Simulation summary

hexagonal HfTa2 [P-6m2, #187] was studied in r2SCAN meta-GGA, where its unit cell volume (3 atoms) equals 57.82 Å³.
monoclinic BiSbTe3 [P21/m, #11] was studied in PET-OMat-S+D3(BJ) (machine-learned potential), where its cell volume (10 atoms) equals 328.6 Å³.